Computed values

monoclinic PuAgS2 (space group P2_1/m); DFT (r2SCAN); magnetic moment: 0.00 μB/formula unit